According to r2SCAN with HSE06's shift, amorphous Al-Si-B-O-N (cation ratio Al:Si:B = 63:32:5, N/(N+O) = 0.33) (remark: a learned potential made the glass) has a theoretical E$_{Tauc}$ of 5.093 eV and an index of refraction at 633 nm of 1.781.
At the r2SCAN with HSE06's shift level, amorphous HfTaSiO$_x$ (Hf:Ta:Si = 64:20:16) (remark: a learned potential made the glass) shows a theoretical E$_{Tauc}$ of 5.07 eV and an index of refraction at 633 nm of 1.994.